Computed values

Cr₄TaSc (#216); r²SCAN; nearest neighbours (Cr–Cr): 2.46 Å; nearest neighbours (Sc–Cr): 2.89 Å; nearest neighbours (Ta–Cr): 2.89 Å
MoWTe₂Se₂ (#164); r2SCAN+rVV10 shifted to the HSE06 gap; computed onset above band gap: 0.54 eV; onset of direct absorption at 10 per μm: 1.70 eV; direct absorption at 589 nm: 26 per μm; efficiency of an ideal solar cell 0.5 μm thick by direct absorption: 18.7 %
Re₂CuO₈ (#2); r2SCAN+rVV10 shifted to the HSE06 gap; refractive index at long wavelengths: 1.91; electronic permittivity: 3.65; refractive index at 589 nm: 1.95; birefringence at long wavelengths: 0.034; birefringence at 589 nm: 0.036; Abbe number: 35
Co₄Cu₃BiO₁₂ (#204); r2SCAN+U; elastic constant (C11): 453 GPa; elastic constant (C12): 138 GPa; elastic constant (C44): 115 GPa
SrPbCdO2Br2 (Cm); r²SCAN; mean electron mass: 0.94 m_e
Al₅Ni₄Rh (#123); PET-OMat-S (machine-learned potential); lowest optical phonon at the zone centre (negative if imaginary): 86.94 cm⁻¹
Li₂FrAs (#59); r2SCAN+rVV10 shifted to the HSE06 gap; refractive index at long wavelengths: 2.52; electronic permittivity: 6.37; refractive index at 589 nm: 2.91; birefringence at long wavelengths: 0.209; birefringence at 589 nm: 0.376; onset of direct absorption at 1 per μm: 1.53 eV
Cu₂Mg₂Ba₃Sb₄ (#164); r2SCAN+rVV10; rms displacement along one axis at 0 K (Ba): 0.040 Å; rms displacement along one axis at 0 K (Mg): 0.060 Å; rms displacement along one axis at 0 K (Cu): 0.051 Å; rms displacement along one axis at 0 K (Sb): 0.039 Å
rutile SnO₂ (#136), vacancy on the O sublattice next to N replacing O; r²SCAN (remark: N_O–v_O(+6) may not be converged; the host may rearrange around N_O–v_O(+6)); transition level above valence band (+6/+2): -0.80 eV
Al₂BaTeO₆ (#2); r²SCAN; density: 5.04 g/cm³; energy above competing phases: 63 meV/atom; cohesive energy: 5.50 eV/atom
ZnMgNa₂STe₂ (#8); r²SCAN; lowest optical phonon at the zone centre (negative if imaginary): 48.54 cm⁻¹; mean electronic relative permittivity: 5.023; long-wavelength refractive index (mean over directions): 2.241
TaB (Cmcm); r²SCAN; elastic constant (C11): 540 GPa; elastic constant (C12): 159 GPa; elastic constant (C13): 192 GPa; elastic constant (C22): 593 GPa; elastic constant (C23): 145 GPa; elastic constant (C33): 584 GPa
LaBN (#63); r²SCAN; reflectance (450 nm): 25 %; reflectance (550 nm): 31 %; reflectance (633 nm): 36 %; reflectance (650 nm): 37 %
B2 PdSc; r²SCAN; superconducting temperature at other mu star (0.10): 0.18 K; superconducting temperature at other mu star (0.16): 0.00 K
SrCuIn2Ge (I4mm), on the lattice of SrAuIn2Ge; GGA-PBEsol; lowest optical phonon at the zone centre (negative if imaginary): 70.24 cm⁻¹
β-Ga₂O₃ (#12), C replacing O next to C replacing O; HSE (remark: C_O–C_O(+4) may not be converged; the host may rearrange around C_O–C_O(+4)); transition level above valence band (+4/+2): 1.65 eV; transition level below conduction band (+4/+2): 2.53 eV